DFT results

According to r²SCAN, Nb4MoSn2Si in I4/mcm has an electrons per atom (filled shells, Nb 4d) of 4.4, a band centre from the Fermi level (filled shells, Nb 4d) of -2.34 eV, an electrons per atom (filled shells, Mo 4d) of 5.3, a band centre from the Fermi level (filled shells, Mo 4d) of -2.51 eV, an electrons per atom (filled shells, Sn 5s) of 1.2 and a band centre from the Fermi level (filled shells, Sn 5s) of -8.56 eV.
At the r²SCAN level, Sc4PdPt3 in No. 123 shows an electrons per atom (filled shells, Sc 3d) of 1.8, a band centre from the Fermi level (filled shells, Sc 3d) of -2.95 eV, an electrons per atom (filled shells, Pd 4d) of 9.3, a band centre from the Fermi level (filled shells, Pd 4d) of -3.63 eV, an electrons per atom (filled shells, Pt 5d) of 9.0 and a band centre from the Fermi level (filled shells, Pt 5d) of -3.87 eV.
According to r²SCAN, Sr2Pd2Si in No. 43 has an electrons per atom (filled shells, Pd 4d) of 9.5, a band centre from the Fermi level (filled shells, Pd 4d) of -3.45 eV, an electrons per atom (filled shells, Si 3p) of 3.5 and a band centre from the Fermi level (filled shells, Si 3p) of -2.73 eV.
According to r²SCAN, IrPt3Sn4 in No. 10 has an electrons per atom (filled shells, Sn 5p) of 2.5 and a band centre from the Fermi level (filled shells, Sn 5p) of -3.85 eV.
At the r²SCAN level, Yb3PbO in Pm-3m shows an electrons per atom (filled shells, Pb 6p) of 2.9, a band centre from the Fermi level (filled shells, Pb 6p) of -2.35 eV, an electrons per atom (filled shells, O 2p) of 4.9 and a band centre from the Fermi level (filled shells, O 2p) of -5.92 eV.
At the r²SCAN level, BaLa2CdO5 in No. 140 shows an electrons per atom (filled shells, Cd 4d) of 9.9, a band centre from the valence band top (filled shells, Cd 4d) of -7.14 eV, an electrons per atom (filled shells, O 2p) of 5.0 and a band centre from the valence band top (filled shells, O 2p) of -1.62 eV.
According to r²SCAN, LaYGa4 in No. 119 has an electrons per atom (filled shells, Ga 4s) of 1.0, a band centre from the Fermi level (filled shells, Ga 4s) of -6.84 eV, an electrons per atom (filled shells, Ga 4p) of 2.3 and a band centre from the Fermi level (filled shells, Ga 4p) of -2.57 eV.
According to r2SCAN+rVV10, C15H12ClNO5 in No. 2 has an electrons per atom (filled shells, N 2p) of 1.8, a band centre from the valence band top (filled shells, N 2p) of -7.51 eV, an electrons per atom (filled shells, Cl 3p) of 5.0 and a band centre from the valence band top (filled shells, Cl 3p) of -2.50 eV.
According to r²SCAN, FeNiAl2 in P4/mmm has an electrons per atom (filled shells, Fe 3d) of 7.1, a band centre from the Fermi level (filled shells, Fe 3d) of -1.44 eV, an electrons per atom (filled shells, Ni 3d) of 8.9, a band centre from the Fermi level (filled shells, Ni 3d) of -2.25 eV, an electrons per atom (filled shells, Al 3p) of 2.4 and a band centre from the Fermi level (filled shells, Al 3p) of -4.10 eV.
At the r²SCAN level, Zr5Ge3O in P63/mcm shows an electrons per atom (filled shells, Zr 4d) of 3.0, a band centre from the Fermi level (filled shells, Zr 4d) of -2.42 eV, an electrons per atom (filled shells, Ge 4s) of 1.3, a band centre from the Fermi level (filled shells, Ge 4s) of -9.19 eV, an electrons per atom (filled shells, Ge 4p) of 3.0 and a band centre from the Fermi level (filled shells, Ge 4p) of -3.05 eV.
At the r²SCAN level, PdAu2Sn4 in No. 166 shows an electrons per atom (filled shells, Pd 4d) of 9.3, a band centre from the Fermi level (filled shells, Pd 4d) of -3.33 eV, an electrons per atom (filled shells, Au 5d) of 9.6, a band centre from the Fermi level (filled shells, Au 5d) of -5.38 eV, an electrons per atom (filled shells, Sn 5s) of 1.6 and a band centre from the Fermi level (filled shells, Sn 5s) of -7.16 eV.
According to r²SCAN, GaSnO2F in P4mm has an electrons per atom (filled shells, Ga 4s) of 0.5, a band centre from the valence band top (filled shells, Ga 4s) of -7.32 eV, an electrons per atom (filled shells, Ga 4p) of 0.7, a band centre from the valence band top (filled shells, Ga 4p) of -5.25 eV, an electrons per atom (filled shells, Sn 5s) of 1.6 and a band centre from the valence band top (filled shells, Sn 5s) of -3.75 eV.
At the r²SCAN level, Ca4GaBi in No. 15 shows an electrons per atom (filled shells, Bi 6p) of 4.9 and a band centre from the Fermi level (filled shells, Bi 6p) of -2.57 eV.
At the r2SCAN+rVV10 level, C12H16O3 in No. 4 shows an electrons per atom (filled shells, C 2p) of 2.9, a band centre from the valence band top (filled shells, C 2p) of -4.66 eV, an electrons per atom (filled shells, H 1s) of 0.7, a band centre from the valence band top (filled shells, H 1s) of -5.42 eV, an electrons per atom (filled shells, O 2p) of 4.7 and a band centre from the valence band top (filled shells, O 2p) of -3.78 eV.
According to r2SCAN+U+rVV10, FeHfBr6 in No. 15 has an electrons per atom (filled shells, Fe 3d) of 6.2, a band centre from the valence band top (filled shells, Fe 3d) of -3.56 eV, an electrons per atom (filled shells, Hf 5d) of 2.5, an electrons per atom (filled shells, Br 4p) of 5.4 and a band centre from the valence band top (filled shells, Br 4p) of -2.05 eV.
At the r²SCAN level, terbium arsenate (TbAsO4) in No. 141 shows an electrons per atom (filled shells, O 2p) of 4.9 and a band centre from the valence band top (filled shells, O 2p) of -1.95 eV.
At the r2SCAN+U level, Cu2Mn3V(PO4)6 in P1 shows an electrons per atom (filled shells, P 3p) of 1.0, a band centre from the valence band top (filled shells, P 3p) of -5.95 eV, an electrons per atom (filled shells, O 2p) of 5.0 and a band centre from the valence band top (filled shells, O 2p) of -3.79 eV.
According to r²SCAN, Rh4Cu5 in No. 139 has an electrons per atom (filled shells, Rh 4d) of 8.4, a band centre from the Fermi level (filled shells, Rh 4d) of -2.71 eV, an electrons per atom (filled shells, Cu 3d) of 9.7 and a band centre from the Fermi level (filled shells, Cu 3d) of -2.74 eV.
According to r²SCAN, Mg3Ga2Cr12Se24 in No. 119 has an electrons per atom (filled shells, Ga 4s) of 1.1, a band centre from the valence band top (filled shells, Ga 4s) of -7.62 eV, an electrons per atom (filled shells, Ga 4p) of 1.7, an electrons per atom (filled shells, Cr 3d) of 4.7, a band centre from the valence band top (filled shells, Cr 3d) of -2.17 eV and an electrons per atom (filled shells, Se 4p) of 4.7.
At the r2SCAN+rVV10 level, C15H19N in No. 2 shows an electrons per atom (filled shells, C 2p) of 2.9, a band centre from the valence band top (filled shells, C 2p) of -4.90 eV, an electrons per atom (filled shells, H 1s) of 0.7, a band centre from the valence band top (filled shells, H 1s) of -5.48 eV, an electrons per atom (filled shells, N 2p) of 3.4 and a band centre from the valence band top (filled shells, N 2p) of -3.57 eV.
At the r2SCAN+rVV10 level, K3TlNp2Te6 in C2/m shows an electrons per atom (filled shells, K 3p) of 6.0, a band centre from the Fermi level (filled shells, K 3p) of -13.88 eV, an electrons per atom (filled shells, Tl 6s) of 1.8, a band centre from the Fermi level (filled shells, Tl 6s) of -4.30 eV, an electrons per atom (filled shells, Tl 6p) of 1.3 and an electrons per atom (filled shells, Np 6d) of 2.2.
According to r²SCAN, NaYP2O7 in P21 has an electrons per atom (filled shells, Y 4d) of 1.1, a band centre from the valence band top (filled shells, Y 4d) of -3.26 eV, an electrons per atom (filled shells, P 3p) of 1.1, a band centre from the valence band top (filled shells, P 3p) of -4.84 eV, an electrons per atom (filled shells, O 2p) of 5.0 and a band centre from the valence band top (filled shells, O 2p) of -2.44 eV.
According to r²SCAN, NbW3Mo4 in No. 47 has an electrons per atom (filled shells, Nb 4d) of 4.1, a band centre from the Fermi level (filled shells, Nb 4d) of -2.57 eV, an electrons per atom (filled shells, W 5d) of 4.8, a band centre from the Fermi level (filled shells, W 5d) of -2.95 eV, an electrons per atom (filled shells, Mo 4d) of 5.2 and a band centre from the Fermi level (filled shells, Mo 4d) of -2.79 eV.
At the r²SCAN level, AgVO2(SeO3) in No. 57 shows an electrons per atom (filled shells, Ag 4d) of 9.9, a band centre from the valence band top (filled shells, Ag 4d) of -1.37 eV, an electrons per atom (filled shells, V 3d) of 2.9, a band centre from the valence band top (filled shells, V 3d) of -4.31 eV, an electrons per atom (filled shells, Se 4p) of 2.1 and a band centre from the valence band top (filled shells, Se 4p) of -5.35 eV.